Measurements on LiBr (Fm-3m) find a shear modulus of 15.06 GPa (rock salt, 295 K, Hill average of single-crystal elastic constants, ultrasonic pulse), a Young's modulus of 37.67 GPa (NaCl structure, polycrystal, 298 K, Voigt-Reuss-Hill average of single-crystal constants, from single-crystal elastic constants), a C11 of 39.4 GPa (single crystal, 298 K), a C12 of 18.9 GPa (300 K) and a C44 of 19.1 GPa (single crystal, 298 K).
Q: What does GGA-PBE give for rock salt LiBr?
A: The Voigt–Reuss–Hill shear modulus is 16.34 GPa, the polycrystalline Young's modulus (Hill) is 40.51 GPa, the single-crystal elastic constant C11 is 42.85 GPa, the single-crystal elastic constant C12 is 17.46 GPa, the single-crystal elastic constant C44 is 19.34 GPa and the highest Γ-point phonon frequency of the simulation cell is 184.4 1/cm.

Task: estimate the PET-OMAD-S (machine-learned potential) result for RbScS2 in R-3m.
Answer: Voigt–Reuss–Hill shear modulus 31.89 GPa, polycrystalline Young's modulus (Hill) 79.23 GPa, single-crystal elastic constant C11 93.27 GPa, single-crystal elastic constant C12 26.32 GPa, single-crystal elastic constant C13 29.90 GPa and single-crystal elastic constant C33 103.4 GPa

Q: What does SevenNet-l3i5 (machine-learned potential) give for VMo₂N₃ (vanadium molybdenum nitride) in No. 155?
A: The Voigt–Reuss–Hill shear modulus is 113.5 GPa, the polycrystalline Young's modulus (Hill) is 304.6 GPa, the single-crystal elastic constant C11 is 457.6 GPa, the single-crystal elastic constant C12 is 249.6 GPa, the single-crystal elastic constant C13 is 208.2 GPa and the single-crystal elastic constant C33 is 668.3 GPa.